Calculated properties

Cu2Cd0.75Mn0.25SiSe4 in Pmn21, random alloy by r2SCAN → mixing energy 0.6 meV/atom, interaction parameter 0.027 eV per shared site, net spin moment 0.00 μB/atom, density 5.31 g/cm³, volume above Vegard's law 0.0 %
Y$_{0.75}$Pr$_{0.25}$VO$_{3}$ in Pnma, #62, randomly substituted solid solution by r2SCAN+U → mixing energy 9.8 meV/atom, interaction parameter 0.262 eV per shared site, net spin moment without 4f moments 0.40 μB/atom, density 5.79 g/cm³, volume above Vegard's law 0.3 %
Mg$_{0.625}$Cr$_{0.375}$O in Fm$\bar{3}$m, #225, randomly substituted solid solution by r2SCAN (remark: The cell didn't keep the structure that is given, since it was strained by 7%, so its values are those of a distorted form) → mixing energy 12.1 meV/atom, interaction parameter 0.103 eV per shared site, density 4.25 g/cm³, volume above Vegard's law 3.9 %
ScSi0.233Ga0.767 in Cmcm, random alloy by r2SCAN → mixing energy -2.5 meV/atom, interaction parameter -0.028 eV per shared site, net spin moment 0.03 μB/atom, density 4.47 g/cm³, volume above Vegard's law 0.1 %
Al0.633Ru0.367As in F-43m, random alloy by r2SCAN → mixing energy 160.3 meV/atom, interaction parameter 1.381 eV per shared site, net spin moment 0.00 μB/atom, density 4.87 g/cm³, volume above Vegard's law 0.9 %
Zr$_{0.5}$Th$_{0.5}$Ge$_{2}$ in Cmcm, #63, randomly substituted solid solution by r2SCAN → mixing energy 61.6 meV/atom, interaction parameter 0.739 eV per shared site, density 8.08 g/cm³, volume above Vegard's law 1.1 %